First-principles data

tetragonal MnS (space group I-4m2, no. 119) by GGA-PBEsol -> net moment 0.00 μB/formula unit
tetragonal Co8GaIn5Ru2 (space group I4/mmm, no. 139) by PBEsol+SOC (remark: another spin order may be lower) -> net moment 9.60 μB/formula unit
tetragonal Hf3O8Si (space group I-42m, no. 121) by HSE -> net moment 0.00 μB/formula unit
rhombohedral Co7Pt2Y3 (space group R-3m, no. 166) by GGA-PBEsol (remark: another spin order may be lower) -> net moment 8.32 μB/formula unit
monoclinic As3GaNa6 (space group P21/c, no. 14) by r²SCAN+rVV10 -> net moment 0.00 μB/formula unit
MnCu3 (space group P4/mmm) by WC (remark: not the ground state) -> net moment 3.59 μB/formula unit
orthorhombic AsCuF7 (space group Imma, no. 74) by r²SCAN+U -> net moment 0.00 μB/formula unit
HfAg (space group P4/nmm) by r²SCAN -> net moment 0.00 μB/formula unit
HfZrPt6 (space group P4/mmm) by r²SCAN -> net moment 0.00 μB/formula unit
orthorhombic AuGaSTe (space group Pna21, no. 33) by r²SCAN -> net moment 0.00 μB/formula unit
monoclinic CrIrSi2 (space group P21/m, no. 11) by r²SCAN -> net moment 0.00 μB/formula unit
rhombohedral NaScSe2 (space group R-3m, no. 166) by GGA-PBE -> net moment 0.00 μB/formula unit